Calculated properties

Task: estimate the r2SCAN+SOC result for Fe2RhCu (P4/mmm).
Answer: mL(Cu) with spins along the a direction 0.009 μ_B

Q: What does r2SCAN+SOC give for ScCo2IrB (P4/mmm, tetragonal)?
A: The mL(B) with spins along the a direction is 0.001 μ_B.

Q: What does r2SCAN+SOC give for Ti3Co2Rh (P4/mmm)?
A: The local orbital moment on Co for spin quantisation along the c axis is 0.041 μ_B, the local orbital moment on Rh for spin quantisation along the c axis is -0.001 μ_B and the mL(Co) with spins along the a direction is 0.040 μ_B.

Q: What does r2SCAN+SOC give for NbMnNiPt (Pmmm)?
A: The local orbital moment on Nb for spin quantisation along the c axis is -0.020 μ_B and the local orbital moment on Pt for spin quantisation along the c axis is 0.015 μ_B.

Q: What does r2SCAN+SOC give for RbFeZrS3 (Cmcm, orthorhombic)?
A: The local orbital moment on Fe for spin quantisation along the c axis is 0.080 μ_B and the local orbital moment on Zr for spin quantisation along the c axis is -0.008 μ_B.

Q: What does r2SCAN+SOC give for Ti2VCo3 (P-3m1, trigonal)?
A: The local orbital moment on Ti for spin quantisation along the c axis is -0.011 μ_B, the local orbital moment on V for spin quantisation along the c axis is -0.006 μ_B and the mL(Ti) with spins along the a direction is -0.010 μ_B.

Task: estimate the r2SCAN+SOC result for Mn2FeSi (F-43m, cubic).
Answer: mL(Fe) with spins along the a direction 0.009 μ_B

Q: What does r2SCAN+SOC give for CrCoRu2 (P4/mmm, tetragonal)?
A: The local orbital moment on Co for spin quantisation along the c axis is 0.062 μ_B, the mL(Cr) with spins along the a direction is -0.004 μ_B and the mL(Co) with spins along the a direction is 0.068 μ_B.

Q: What does r2SCAN+SOC give for Ti2NbCo9 (R-3m)?
A: The local orbital moment on Nb for spin quantisation along the c axis is -0.010 μ_B and the mL(Nb) with spins along the a direction is -0.006 μ_B.

Task: estimate the r2SCAN+SOC result for FeCoRh6 (P4/mmm, tetragonal).
Answer: local orbital moment on Co for spin quantisation along the c axis 0.084 μ_B and mL(Co) with spins along the a direction 0.087 μ_B

Q: What does r2SCAN+SOC give for Ba2ZnRhO6 (Fm-3m, cubic)?
A: The local orbital moment on O for spin quantisation along the c axis is 0.005 μ_B and the mL(O) with spins along the a direction is 0.005 μ_B.

Task: estimate the r2SCAN+SOC result for VIr3Ga2 (P4/mmm, tetragonal).
Answer: m_orb(V) for M ∥ [1 −1 0] 0.018 μ_B and local orbital moment on V for spin quantisation along the c axis 0.024 μ_B

Task: estimate the r2SCAN+SOC result for Co5PdPt2 (I4/mmm, tetragonal).
Answer: mL(Pd) with spins along the a direction 0.011 μ_B

Q: What does r2SCAN+SOC give for TiMnRhPt (F-43m, cubic)?
A: The mL(Ti) with spins along the a direction is 0.008 μ_B, the mL(Mn) with spins along the a direction is 0.014 μ_B, the mL(Rh) with spins along the a direction is 0.027 μ_B and the mL(Pt) with spins along the a direction is 0.037 μ_B.

Task: estimate the r2SCAN+SOC result for FeRuRhSn (F-43m, cubic).
Answer: mL(Fe) with spins along the a direction 0.052 μ_B, mL(Ru) with spins along the a direction 0.012 μ_B and mL(Rh) with spins along the a direction 0.025 μ_B

Q: What does r2SCAN+SOC give for K3Na3VI8 (R-3m, rhombohedral)?
A: The local orbital moment on V for spin quantisation along the c axis is 0.015 μ_B and the mL(V) with spins along the a direction is 0.013 μ_B.

Task: estimate the r2SCAN+SOC result for Mn3Sn2Ge (P6/mmm, hexagonal).
Answer: local orbital moment on Sn for spin quantisation along the c axis -0.003 μ_B, local orbital moment on Ge for spin quantisation along the c axis 0.001 μ_B, mL(Sn) with spins along the a direction -0.002 μ_B and mL(Ge) with spins along the a direction -0.003 μ_B

Q: What does r2SCAN+SOC give for V3Rh2Pt (Imma, orthorhombic)?
A: The local orbital moment on Pt for spin quantisation along the c axis is -0.007 μ_B and the μ_orb of Pt (spins ∥ b) is 0.009 μ_B.

Q: What does r2SCAN+SOC give for VCoNi2 (Amm2)?
A: The μ_orb of Co (spins ∥ b) is 0.046 μ_B and the mL(Co) with spins along the a direction is 0.046 μ_B.

Q: What does r2SCAN+SOC give for La6FeTe2 (P-62m, hexagonal)?
A: The mL(Fe) with spins along the a direction is 0.043 μ_B.

Q: What does r2SCAN+SOC give for HfTiMnFe (P4mm, tetragonal)?
A: The local orbital moment on Mn for spin quantisation along the c axis is -0.045 μ_B and the mL(Hf) with spins along the a direction is -0.040 μ_B.

Task: estimate the r2SCAN+SOC result for Ni3PtN (Pm-3m, cubic).
Answer: mL(Ni) with spins along the a direction 0.019 μ_B and mL(Pt) with spins along the a direction 0.095 μ_B

Task: estimate the r2SCAN+SOC result for AgMnIn4S8 (R3m, rhombohedral).
Answer: local orbital moment on Ag for spin quantisation along the c axis 0.008 μ_B and mL(Ag) with spins along the a direction 0.008 μ_B

Task: estimate the r2SCAN+SOC result for Fr2LiMn3F12 (R-3).
Answer: mL(Mn) with spins along the a direction -0.016 μ_B